Computed values

K3Zn4F12 (potassium zinc fluoride) (Im-3m, cubic) was studied in r2SCAN meta-GGA, where its R at λ = 450 nm equals 1 %, its R at λ = 550 nm equals 0.0 %, its R at λ = 633 nm equals 1 % and its R at λ = 650 nm equals 0.0 %. monolayer TiS3 on CuZn(110) was studied in r2SCAN+rVV10, where its unrelaxed separation energy per unit area equals 0.659 J/m^2, its vertical separation d_z at the interface equals 2.889 angstrom, its contact work function equals 4.720 eV and its VL shift on addition of the two-dimensional layer equals 0.211 eV.